First-principles data

| formula | space group | system | theory | lowest optical phonon at the zone centre (negative if imaginary) [cm⁻¹] |
|---|---|---|---|---|
| SrCaIr4Ge4 | Cmmm, #65 | +1.5% biaxial strain in the (001) plane | r²SCAN | 75.31 |